derived from G0W0 from r²SCAN run on rhombohedral GaGeSe in R3̄m, no. 166, start: r²SCAN finished: calculated absolute difference between the G0W0 band gap and 1.7 eV = 0.38 eV